tetragonal HfCo2B2 (No. 139)
functional: DFT (r2SCAN)
reflectance (450 nm): 49 %
reflectance (550 nm): 57 %
reflectance (633 nm): 61 %
reflectance (650 nm): 61 %

tetragonal Ca5Bi2O2 (No. 123)
functional: SOGGA11
theoretical band gap: 1.12 eV

monoclinic CuZn(OH)3Cl (No. 11), at 300 K
functional: r2SCAN+rVV10
lattice thermal conductivity (b): 5.2 W/(m K)

Mn(SO2)2(AsF6)2 (Fdd2)
functional: r2SCAN+U
Neel temperature: 3.0 K
mean field temperature: 4.7 K
Curie Weiss temperature: -4.7 K
magnon bandwidth: 0.48 meV
fastest magnon speed: 0.33 km/s
slowest magnon speed: 0.17 km/s

Sr2GdNbO6 (P21/c)
functional: DFT (r2SCAN)
electrons per atom (filled shells, Gd 5d): 1.3
band centre from the valence band top (filled shells, Gd 5d): -2.30 eV
electrons per atom (filled shells, Gd 4f): 7.1
band centre from the valence band top (filled shells, Gd 4f): -1.76 eV
electrons per atom (filled shells, Nb 4d): 2.5
band centre from the valence band top (filled shells, Nb 4d): -3.28 eV

MnFeSi4 (P4/mmm)
functional: DFT (r2SCAN)
density: 4.93 g/cm³

tetragonal MgSnN2 (No. 122), free holes
functional: r2SCAN with spin–orbit coupling
Seebeck coefficient at 300 K (doping 1e+18 per cm³): 693 μV/K
Seebeck coefficient at 300 K (doping 1e+19 per cm³): 495 μV/K
Seebeck coefficient at 300 K (doping 1e+20 per cm³): 299 μV/K
Seebeck coefficient at 300 K (doping 1e+21 per cm³): 122 μV/K

hexagonal Sr6GaN5 (No. 193), (10-11) slab, terminated by Sr over N, Sr and SrN, from the bulk band edges
functional: DFT (r2SCAN)
surface electron affinity: 1.91 eV

LaScSn6 (P4/mmm)
functional: DFT (r2SCAN)
plasma frequency: 6.27 eV
rms Fermi velocity: 8.37 ×10⁵ m/s
resistivity times mean free path: 11.4 ×10⁻¹⁶ Ω m²

Cs2AgPuBr6 (P-3m1)
functional: r2SCAN+rVV10
nearest neighbours (Pu–Br): 2.86 Å
nearest neighbours (Ag–Br): 2.87 Å
nearest neighbours (Cs–Br): 3.89 Å

trigonal Ta4Cr2C3 (No. 156)
functional: DFT (r2SCAN)
remark: doubtful: the average over energy may be far from the value at the Fermi level itself, and can even change the other way
density of states within about 0.2 eV of the Fermi level: 0.383 states/eV per atom

hexagonal V5Ge3 (No. 193), +2% uniaxial strain along [1-100]
functional: DFT (r2SCAN)
remark: doubtful
mean transverse strain: -0.459 %

tetragonal TaRu3 (No. 139)
functional: OFR2
theoretical band gap: 0.00 eV

tetragonal Fe5Al6 (No. 139)
functional: DFT (r2SCAN)
volume: 12.3 Å³/atom

TaPt6Zn (P4/mmm)
functional: DFT (PBEsol)
shear modulus: 109 GPa
Young's modulus: 288 GPa

Ca2In on 3C-SiC(110)
functional: r2SCAN with HSE06 band edges
remark: this method failed its lab check
electron barrier: 0.80 eV
hole barrier: 1.42 eV

RbFeCrF6 (C2)
functional: r2SCAN+U shifted to the HSE06 gap
onset of direct absorption at 1 per μm: 4.34 eV
theoretical onset above band gap: 0.83 eV
onset of direct absorption at 10 per μm: 7.77 eV
direct absorption at 589 nm: 0.00 per μm
efficiency of an ideal solar cell 0.5 μm thick by direct absorption: 0.0 %

Sr2SnS4 (Ama2), (100) surface, ending in half a plane of Sr over S
functional: r2SCAN+rVV10
filled surface states above valence top: 0.31 eV
tensile surface stress averaged over directions: 0.0 N/m

hexagonal SrGa12O19 (No. 186)
functional: DFT (r2SCAN)
elastic constant (C11): 349 GPa
elastic constant (C12): 178 GPa
elastic constant (C13): 106 GPa
elastic constant (C33): 260 GPa
elastic constant (C44): 72.7 GPa

rhombohedral Li4Sn3O8 (No. 166)
functional: hybrid DFT (HSE06)
theoretical least direct gap: 4.43 eV

monoclinic ScP2O7 (No. 4)
functional: DFT (r2SCAN)
gap slope with pressure: 13.5 meV/GPa
theoretical gap slope with log volume: -0.65 eV
theoretical least direct gap slope with log volume: 0.11 eV
log moment slope with log volume: 0.08
hydrostatic bulk modulus: 48.6 GPa

orthorhombic ordered CdTe0.75S0.25 (No. 31), fluorine-on-tellurium substitution (F_Te), site 2a at 0 0.16 0.62
functional: r2SCAN+rVV10 with HSE06 band edges
zero phonon line (hole capture at charge -1): 0.92 eV
relaxation energy (hole capture at charge -1): 0.45 eV
mean phonon energy (hole capture at charge -1): 16 meV
lower bound on the Huang Rhys factor (hole capture at charge -1): 28.6
classical barrier to nonradiative capture (hole capture at charge -1): 0.13 eV
emission peak if radiative (hole capture at charge -1): 0.48 eV

monoclinic BaSc2Si3O10 (No. 11)
functional: DFT (r2SCAN)
bulk modulus: 118 GPa

monoclinic NbTeBr3 (No. 13)
functional: r2SCAN+rVV10
elastic constant (C44): 9.2 GPa
elastic constant (C55): 9.3 GPa
elastic constant (C66): 1.2 GPa
elastic constant (C15): -1.0 GPa
elastic constant (C25): -0.3 GPa
elastic constant (C35): -5.0 GPa